First-principles data

compound & symmetry & method & remark & result \\
\hline
WPt4Al3 & P4/mmm & DFT-HSE06 & - & unit cell volume 115.8 Å³; number of formula units Z 1 \\
tetragonal Ti2Pt2InSb & I-42d & DFT-PBEsol & - & unit cell volume (Z = 4) 466.7 Å³ \\
tetragonal Ta2Zr5 & I4/mmm & DFT-HSE06 & - & unit cell volume (Z = 2) 306.5 Å³ \\
wurtzite MgTe & - & DFT-PBEsol & doubtful & unit cell volume (Z = 2) 133.3 Å³; volume per atom 33.33 Å³ \\
orthorhombic Ca3Hg & Pnma & DFT-r2SCAN & - & unit cell volume 561.6 Å³; number of atoms in the cell 16 \\
tetragonal Ba2CaWO6 & I4/m & PET-MAD-S 1.6 (machine-learned potential) & - & unit cell volume 296.4 Å³; number of formula units Z 2; volume per atom 14.82 Å³ \\
rhombohedral Li2Ti3NbO8 & R-3m & MACE-MPA-0 (machine-learned potential) & - & unit cell volume (hexagonal axes) 464.7 Å³; number of atoms in the cell 42; volume per atom 11.06 Å³ \\
orthorhombic RbLuZnTe2S & Cmcm & r²SCAN+rVV10 & - & unit cell volume (24 atoms) 702.7 Å³; volume per atom 29.28 Å³ \\
rhombohedral YSc4N5 & R-3m & PET-OMAD-S (machine-learned potential) & - & unit cell volume (hexagonal axes, Z = 3) 352.5 Å³ \\
tetragonal Ni3Sn & I4/mmm & DFT-r2SCAN & - & unit cell volume (8 atoms) 100.5 Å³ \\
tetragonal HfTiPd2Cu2Al2 & P-4m2 & DFT-r2SCAN & - & unit cell volume 119.0 Å³; number of formula units Z 1 \\
tetragonal Os4Al7Ge & P4mm & DFT-r2SCAN & - & unit cell volume 166.6 Å³; number of atoms in the cell 12 \\
hexagonal Ge3C & P6_3mc & DFT-r2SCAN & - & unit cell volume (8 atoms) 137.3 Å³ \\
YHg & Pm-3m & DFT-PBEsol & - & unit cell volume 49.26 Å³; number of formula units Z 1; volume per atom 24.63 Å³ \\
InGaSbAs & R3m & DFT-PBE & - & unit cell volume (hexagonal axes) 718.1 Å³; number of atoms in the cell 24 \\
triclinic CuZn2P2O8 & P-1 & DFT-PBEsol & - & unit cell volume (Z = 1) 144.9 Å³ \\
orthorhombic LaNiSn & Pnma & DFT-r2SCAN & - & unit cell volume (12 atoms) 269.2 Å³ \\
trigonal GaB2P2Sb & P3m1 & revTPSS & - & unit cell volume 99.61 Å³; number of atoms in the cell 6 \\
monoclinic Si2SO3 & C2 & PET-OMAD-S (machine-learned potential) & - & unit cell volume (12 atoms) 199.9 Å³; volume per atom 16.66 Å³ \\
antiperovskite Ni3ZnC & - & DFT-HSE06 & - & unit cell volume (5 atoms) 51.91 Å³ \\
tetragonal AuMg2GaO4 & I-42m & DFT-HSE06 & - & unit cell volume (Z = 2) 204.0 Å³; volume per atom 12.75 Å³ \\
ZrNbN2 & P-6m2 & DFT-PBE & - & unit cell volume 45.13 Å³; number of formula units Z 1; volume per atom 11.28 Å³ \\
rhombohedral Sn2GePb7 & R3m & MACE-MPA-0 (machine-learned potential) & - & unit cell volume (hexagonal axes) 1170 Å³; number of atoms in the cell 30 \\
Li2CuAl4Si2 & I4/mmm & DFT-r2SCAN & - & unit cell volume 305.5 Å³; number of formula units Z 2 \\